{"compound": "TaCo2Al3", "space_group": "P4/mmm", "method": "PBEsol", "unit cell volume [Å³]": 77.47, "number of formula units Z": 1}
{"compound": "La6Fe2Ga", "space_group": "Immm", "method": "r2SCAN", "unit cell volume [Å³]": 1058, "number of atoms in the cell": 36}
{"compound": "CaPbSnTe3", "space_group": "I4mm", "method": "r²SCAN+rVV10", "unit cell volume (Z = 2) [Å³]": 394.0, "volume per atom [Å³]": 32.83}
{"compound": "Zn7HgS8", "space_group": "P3m1", "method": "LDA", "unit cell volume [Å³]": 314.1, "number of atoms in the cell": 16}
{"compound": "lithium aluminum selenide (LiAlSe2)", "space_group": "I-42d", "method": "AM05", "unit cell volume [Å³]": 372.8, "number of formula units Z": 4}
{"compound": "YIrAl6", "space_group": "P4/mmm", "method": "PBEsol", "unit cell volume (Z = 1) [Å³]": 148.5, "volume per atom [Å³]": 18.56}
{"compound": "Ga2Sb2Se3Te3", "space_group": "C2/m", "method": "MACE-MPA-0 (machine-learned potential)", "unit cell volume (20 atoms) [Å³]": 607.1}
{"compound": "MnAlB4", "space_group": "P6/mmm", "method": "r2SCAN", "unit cell volume [Å³]": 50.16, "number of atoms in the cell": 6, "volume per atom [Å³]": 8.360}